First-principles data

Q: What does HSE06 + SOC give for trigonal InGeSe₃ (P3̄1m, no. 162)?
A: The undoped Seebeck coefficient with scattering by density of states (900 K) is -735 μV/K.